rhodium sesquioxide (Rh$_{2}$O$_{3}$) (R$\bar{3}$c) by HSEsol => cell volume V (hexagonal axes) 304.5 Å³, number of atoms in the cell 30, volume per atom 10.15 Å³
ZrNbAlC (P$\bar{6}$m2) by r2SCAN+rVV10 => cell volume V 125.7 Å³, number of formula units Z 2, volume per atom 15.71 Å³
La$_{2}$Cu$_{3}$AuAs$_{4}$ (P$\bar{4}$m2) by DFT-r2SCAN => cell volume V (Z = 1) 192.6 Å³
TaNbC (P3m1) by DFT-r2SCAN => cell volume V 41.93 Å³, number of atoms in the cell 3
Cs$_{2}$AgAs (Cmcm) by DFT-PBE => cell volume V (Z = 4) 614.6 Å³
CdSiF$_{6}$ (R$\bar{3}$) by PET-MAD-S 1.6+D3(BJ) (machine-learned potential) => cell volume V (hexagonal axes, Z = 3) 287.4 Å³
Y$_{2}$SnC (P6$_{3}$/mmc) by DFT-PBEsol => cell volume V 174.4 Å³, number of formula units Z 2
AgIn (Pm) by DFT-PBEsol => cell volume V 199.9 Å³, number of atoms in the cell 10
MgIn3O (Pm-3m) by DFT-PBEsol => cell volume V 109.5 Å³, number of formula units Z 1
In2GaBSb4 (I-42m) by PET-OMAD-S (machine-learned potential) => cell volume V 450.9 Å³, number of formula units Z 2
Ni3PtSi4 (Pm) by DFT-PBEsol => cell volume V (8 atoms) 100.8 Å³
beta-LiSn by DFT-r2SCAN => cell volume V 506.4 Å³, number of atoms in the cell 24
Li2SrNi2P2 (R-3m) by DFT-r2SCAN => cell volume V (hexagonal axes) 329.1 Å³, number of formula units Z 3, volume per atom 15.67 Å³
Ru3Al2B2 (Cmmm) by DFT-r2SCAN => cell volume V 155.7 Å³, number of atoms in the cell 14, volume per atom 11.12 Å³
Ac2O(CN2)2 (C2/c) by DFT-r2SCAN => cell volume V (36 atoms) 549.0 Å³
MnPt$_{3}$O$_{8}$ (R$\bar{3}$m) by BEEF-vdW => cell volume V (hexagonal axes, Z = 3) 465.2 Å³
Tl5Cu4Sc10S20 (P-1) by r2SCAN+rVV10 => cell volume V 808.5 Å³, number of formula units Z 1
CoNi3Cu8 (Pm-3m) by SevenNet-0 (machine-learned potential) => cell volume V (Z = 1) 170.4 Å³, volume per atom 14.20 Å³
BeAu$_{4}$Se$_{6}$ (R$\bar{3}$m) by MACE-MPA-0 (machine-learned potential) => cell volume V (hexagonal axes, 33 atoms) 883.2 Å³, volume per atom 26.76 Å³
PdPt3S4 (P42/m) by DFT-HSE06 => cell volume V 272.2 Å³, number of atoms in the cell 16
LaAu$_{3}$ (P6$_{3}$/mmc) by DFT-r2SCAN => cell volume V 181.6 Å³, number of atoms in the cell 8
gold oxychloride (AuOCl) (P$\bar{1}$) by rVV10 => cell volume V (Z = 2) 112.0 Å³, volume per atom 18.67 Å³
Ir$_{3}$RhAl$_{4}$ (I4/mmm) by PET-OMAD-S (machine-learned potential) => cell volume V 212.7 Å³, number of atoms in the cell 16
Ag$_{2}$HgSiSe$_{4}$ (Pmn2$_{1}$) by PET-OMAD-S (machine-learned potential) => cell volume V (Z = 2) 400.4 Å³, volume per atom 25.03 Å³
zirconium diselenide (ZrSe$_{2}$) (Fm$\bar{3}$m) by rSCAN => cell volume V 284.1 Å³, number of formula units Z 4
Ti4Co2AgIn4 (P2/m) by DFT-r2SCAN => cell volume V (Z = 1) 193.4 Å³
In$_{3}$P$_{2}$As (P3m1) by PBEsol+D3(BJ) => cell volume V (Z = 1) 152.6 Å³, volume per atom 25.43 Å³
ZrTiN$_{2}$Cl$_{2}$ (Pmm2) by PBE+D3(BJ) => cell volume V 108.5 Å³, number of formula units Z 1, volume per atom 18.09 Å³
Rh$_{4}$Au (I4/m) by PET-MAD-S 1.6 (machine-learned potential) => cell volume V 144.6 Å³, number of formula units Z 2, volume per atom 14.46 Å³
BaCuSeF (P4/nmm) by r2SCAN+D3(BJ) => cell volume V 162.1 Å³, number of formula units Z 2, volume per atom 20.27 Å³
rock salt tin monophosphide (Fm$\bar{3}$m) by PET-OMat-S (machine-learned potential) => cell volume V (Z = 4) 175.4 Å³
InGaSbAs (R3m) by WC => cell volume V (hexagonal axes) 350.2 Å³, number of formula units Z 3, volume per atom 29.18 Å³